Computed values

r2SCAN+rVV10 gives α-tetraarsenic tetrasulfide a volume of the conventional unit cell of 799.7 Å³ and a number of atoms in the cell of 32.

r2SCAN gives SnBi12O20 [I23, No. 197] a cell volume V of 1080 Å³ and a number of atoms in the cell of 66.

r2SCAN predicts that AgPt4 [C2/m, No. 12] has a cell volume (10 atoms) of 156.5 Å³.

r2SCAN+D3(BJ) gives ZrSeTe [P3m1] a cell volume of 84.75 Å³ and a number of atoms in the cell of 3.

EAM (force field) predicts that Al2AgNi [R3m, No. 160] (remark: doubtful: it relaxed to a cell whose proportions differ from the given one's by over 8%) has a volume of the conventional unit cell (hexagonal axes) of 186.1 Å³ and a number of formula units Z of 3.

r2SCAN predicts that V2N [Pnnm] has a unit cell volume (Z = 2) of 61.86 Å³.

r2SCAN gives Ga2InCs [Imm2, No. 44] a unit cell volume of 703.4 Å³ and a number of atoms in the cell of 24.

HSE06 predicts that NbCs3Te4 [Pnma, No. 62] has a unit cell volume (32 atoms) of 1558 Å³.

r2SCAN+U predicts that VCr2O5 [P-1, No. 2] has a unit cell volume (16 atoms) of 160.3 Å³ and a volume per atom of 10.02 Å³.

r2SCAN gives Nb2MoSb [P42/mmc] a unit cell volume (8 atoms) of 141.4 Å³.

r2SCAN predicts that Zr4ZnSi [P4/mcc] has a cell volume (12 atoms) of 237.0 Å³ and a volume per atom of 19.75 Å³.

PET-OMat-S (machine-learned potential) gives CoHfSi3 [Cmmm, No. 65] a volume of the conventional unit cell of 296.9 Å³, a number of formula units Z of 4 and a volume per atom of 14.84 Å³.